Within r²SCAN, HP2-SiS2 is found to have a calculated volume deformation potential of the minimum direct band gap of 2.72 eV and a bulk modulus (K) of 23.3 GPa. Within r2SCAN+rVV10, Ba2SrBi2 [P-3m1] is found to have a calculated volume deformation potential of the minimum direct band gap of -1.43 eV and a bulk modulus (K) of 27.2 GPa.